First-principles data

Formula & Symmetry & Theory & Result \\
\hline
Sr2IrZnC & P4/mmm, #123 & r²SCAN+SOC & electronic DOS in a window of about ±0.2 eV centered on the Fermi energy 0.466 states/eV per atom \\
Rb2KRhCl6 & P-3m1, #164 & r²SCAN+rVV10 & E(VB) − E(VB−1) 0.00 eV \\